C8H11NO2S (P-1) was studied in r2SCAN+rVV10, where its mean electron effective mass equals 3.70 m_e. SrAl2Si2O8 (P-3c1) (at 300 K) was studied in r2SCAN, where its lattice thermal conductivity within one 100 nm grain (a) equals 6.0 W/(m K), its lattice thermal conductivity within one 100 nm grain (b) equals 6.0 W/(m K) and its lattice thermal conductivity within one 100 nm grain (c) equals 3.0 W/(m K). a film of Pt2B(0001) on PbSe(111) was studied in r2SCAN+rVV10 (remark: this method failed a lab check: work of separation), where its work of separation equals 0.87 J/m². Within r2SCAN, Li2PtIn (F-43m) is found to have an electron phonon coupling lambda of 0.41, a three lowest branches share of lambda of 61 %, a superconducting temperature of 0.20 K, a superconducting temperature anisotropic of 0.22 K, a superconducting temperature by McMillan's formula of 0.26 K and a superconducting temperature by Allen and Dynes formula of 0.27 K.